{"formula": "CoO6Sr3Y", "sg": "R-3c, No. 167", "xc": "r2SCAN+U", "per-atom electron population of the occupied Y(4d) states": 1.3, "occupied Y 4d band centre relative to the VBM [eV]": -2.46, "per-atom electron population of the occupied Co(3d) states": 7.2, "occupied Co 3d band centre relative to the VBM [eV]": -1.99, "per-atom electron population of the occupied O(2p) states": 5.2, "occupied O 2p band centre relative to the VBM [eV]": -1.92}
{"formula": "BiMnSe2", "sg": "R-3m", "xc": "r2SCAN+SOC", "MAE per unit volume [MJ/m³]": 2.79, "magnetocrystalline anisotropy energy [meV per magnetic atom]": 1.7, "μ₀H_a [T]": 15, "magnetic hardness parameter": 3.97, "upper limit of the energy product [kJ/m³]": 44, "μ₀M_spin [T]": 0.47}
{"formula": "CuSe", "sg": "Cmcm", "case": "neutral Se vacancy, site 8f at 0 0.49 0.57, Se-rich", "xc": "r2SCAN", "ΔEf without atomic relaxation [eV]": 2.57, "ΔM_net [μ_B]": 0.0}
{"formula": "LuBiO3", "sg": "Pnma", "case": "Zr on Lu's site, in the growth that favours it most", "xc": "r2SCAN with HSE06 band edges", "formation energy with the Fermi level at midgap [eV]": 0.52}
{"formula": "GeHgLi2Se4", "sg": "I-42m, No. 121", "xc": "r2SCAN+rVV10", "computed band gap [eV]": 1.4, "expt.": "GeHgLi2Se4 (orthorhombic, Pmn21): band gap 2.27 eV"}
{"formula": "CSn2Ti6", "sg": "Fm-3m, No. 225", "xc": "r2SCAN", "plasma frequency [eV]": 1.42, "r.m.s. Fermi speed [×10⁵ m/s]": 2.15, "ρλ [×10⁻¹⁶ Ω m²]": 55.0}
{"formula": "LaYCuAg", "sg": "P4mm", "xc": "r2SCAN", "interband part of Im ε(ω) at a photon energy of 0.5 eV": 70, "interband part of Im ε(ω) at a photon energy of 0.75 eV": 45, "interband part of Im ε(ω) at a photon energy of 1 eV": 32, "interband part of Im ε(ω) at a photon energy of 1.25 eV": 17, "interband part of Im ε(ω) at a photon energy of 1.5 eV": 13, "interband part of Im ε(ω) at a photon energy of 2 eV": 10}
{"formula": "AsNiSr", "sg": "P6_3/mmc, No. 194", "xc": "r2SCAN", "plasma frequency [eV]": 4.16, "r.m.s. Fermi speed [×10⁵ m/s]": 4.59, "ρλ [×10⁻¹⁶ Ω m²]": 15.3, "min. plasma freq. [eV]": 0.96, "maximum plasma energy ħω_p [eV]": 5.05, "product of resistivity and electron mean free path along the most favourable axis [×10⁻¹⁶ Ω m²]": 10.6}